DFT results

With r²SCAN (on a learned potential's structures, which DFT didn't relax again where its forces were small, with any size correction from that potential's own relaxations), we obtain for Ba3Sc2O6 in I4/mmm, no. 139 an Em (Cu_i, lowest-barrier path) of 0.228 eV.